First-principles data

| Crystal | Symmetry | System | Functional | Remark | Result |
|---|---|---|---|---|---|
| Cs₂SrSnI₆ | Pmn2₁ | - | r²SCAN | - | V/N 49.7 A^3/atom |
| LiBaBS₃ | P2₁/c | p-type carriers | HSE06+SOC | - | thermopower at 600 K for a doping level of 1e+18 cm⁻³ 634 uV/K; thermopower at 600 K for a doping level of 1e+19 cm⁻³ 436 uV/K; thermopower at 600 K for a doping level of 1e+20 cm⁻³ 243 uV/K; thermopower at 600 K for a doping level of 1e+21 cm⁻³ 81 uV/K |
| RbCo₂Se₃ | Cmcm | T = 300 K | r²SCAN | metallic, and in good metals electrons carry most of the heat; the lattice part leaves out scattering by electrons, so may be too high | lattice thermal conductivity along the a axis within a single 100 nm grain 0.33 W/mK; grain-interior phonon thermal conductivity parallel to b at 100 nm grain size 0.18 W/mK; intragrain lattice thermal conductivity along c for a grain size of 100 nm 1.2 W/mK |
| Ce₃Pa₂PuN₆ | C2/m | - | r²SCAN | - | N 2p electron count per atom (filled states) 3.8; occupied N 2p band center relative to the Fermi level -3.53 eV |
| Cs₂PSe₅ | P1̄ | - | r2SCAN+SOC | - | σ/τ (undoped, best-conducting axis, 900 K) 0.00031 ×10¹⁸ per Ω m s; second-highest principal conductivity over scattering time at 900 K without doping 0.00014 ×10¹⁸ per Ω m s; smallest principal value of intrinsic σ/τ at 900 K 5.9e-05 ×10¹⁸ per Ω m s |
| NaCrHf₂F₁₁ | P1̄ | - | HSE | - | calculated minimum direct band gap 4.28 eV; bandgap calculated with spin–orbit coupling (SOC) 4.28 eV |
| Cu2ZnAsS4 | I-42m | - | r²SCAN | - | Cu 3d projected DOS at the Fermi level (states/eV per Cu atom) 0.28; Zn 3d projected DOS at the Fermi level (states/eV per Zn atom) 0.015; As 4s projected DOS at the Fermi level (states/eV per As atom) 0.39; As 4p projected DOS at the Fermi level (states/eV per As atom) 0.040; S 3p projected DOS at the Fermi level (states/eV per S atom) 0.46 |
| Co₂Ga | I4/mmm | - | r2SCAN+SOC | - | μ_orb of Co (spins ∥ a) 0.060 μ_B |
| C₇H₈ClN₃O₄ | Cc | - | r2SCAN+rVV10 | - | shear modulus G 6.5 GPa; Young's modulus of elasticity 17.1 GPa; Poisson's ratio 0.31; crystal density 1.70 g/cm3; incompressibility K 14.0 GPa; universal anisotropy factor AU 2.8 |
| K2CuBr3 | Pnma | - | Boltzmann equation in r2SCAN | - | mean fractional phonon linewidth at T = 300 K from r²SCAN Boltzmann transport calculations 8.71 % |
| C₈H₁₂Cl₂N₂O₂ | P1̄ | - | r2SCAN+rVV10 | - | average electron effective mass 6.00 mₑ |
| Cd3Zn4O7 | Cm | Mn substituting for Zn (site 3 of 4), 1 in 12 | r²SCAN | - | calculated widest DOS gap near the Fermi level EF 0.227 eV; calculated energy of the lowest unoccupied state relative to the highest occupied state 0.000 eV |
| Be2(BO3)F | R-3c | (10-14) surface, ending in O over Be | r²SCAN | - | height of occupied surface states above the valence-band maximum (VBM) 0.43 eV; azimuthally averaged tensile surface stress -0.1 N/m |
| kotulskite (PdTe) | - | -1.2% biaxial strain parallel to (101̄0) | PBEsol+DMFT | - | highest long-lived on-site d-electron moment in the paramagnetic (PM) phase 0.029 μ_B; max. d-shell μ_inst 0.743 μ_B; quasiparticle mass enhancement 1.029 |
| Y5Rh2Ag | I4/mcm | - | r²SCAN | - | ε1 at 633 nm -3.9; optical dielectric constant (imaginary part, 633 nm) 16 |
| C3H7MgNO7 | P212121 | - | r2SCAN+rVV10 | - | E_hull 219 meV atom⁻¹; crystal binding energy relative to isolated atoms 4.53 eV per atom; crystal density 1.73 g/cm3 |
| Pt₃Cu₈ | C2/m | Pt-site Al (next to 11 Cu and 1 Pt), sublattice concentration 1/9 | GGA-PBEsol | - | substitutional energy -0.71 eV |
| CuRhO₂(011̄2)/cubic GeTe(100) junction | - | - | r2SCAN+rVV10 with HSE06 band edges | - | valence band step from GeTe to CuRhO₂ -1.00 eV; conduction band step from GeTe to CuRhO₂ 1.01 eV |
| Sc₂In | P6₃/mmc | - | r²SCAN | without LO-TO splitting | top zone-centre optical mode 232 cm^-1 |
| La₂ZrAu₃Al₄ | P4̄m2 | - | r²SCAN | - | Zr quadrupolar coupling constant CQ (absolute value) 6.54 MHz; max. NQR freq. (Zr) 1.96 MHz |
| Mg₆Cu₁₆Si₇ | Fm3̄m | - | r²SCAN | - | dω/dP of the highest-frequency phonon 5.4 cm-1/GPa; −d ln ω_max/d ln V 1.63; minimum mode Grüneisen parameter for frequencies at or above 50 cm-1 1.3; bulk modulus B 123 GPa |
| CeCr₂Si₂C | P4/mmm | - | r²SCAN | - | logarithmic volume derivative of the magnetic moment 3.04; incompressibility K 138 GPa |
| YPtAg₂ | I4/mmm | - | r²SCAN | - | absorption cross section per unit volume of a small sphere in water from 400 to 700 nm 13 μm²/μm³; absorption cross section per unit volume of a small sphere in water from 700 to 1350 nm 7.9 μm²/μm³ |
| InAlI₄ | P2₁/m | - | r2SCAN+rVV10 | - | energy separation between the two highest valence bands 0.23 eV |